Compound & Symmetry & Functional & Result \\
\hline
trigonal YCoTeSe & P3m1 & GGA-PBEsol & unit cell volume (Z = 1) 82.13 Å³ \\
LaCaCu2Ga2 & P-3m1 & GGA-PBEsol & unit cell volume 124.9 Å³; number of formula units Z 1 \\